Calculated properties

Nb2V3Mn (R-3m) by r2SCAN meta-GGA → energy above the convex hull 0.0 meV per atom, E_coh 5.12 eV atom⁻¹, Fermi-level density of states 0.43 per eV per atom, γ_bare 6.06 mJ/(mol K²), volumetric mass density 7.45 g/cm3
MgAg5Ga2 (I4/mmm) by r2SCAN meta-GGA → energy above the convex hull 39 meV per atom, E_coh 2.75 eV atom⁻¹, Fermi-level density of states 0.30 per eV per atom, γ_bare 5.60 mJ/(mol K²), volumetric mass density 8.53 g/cm3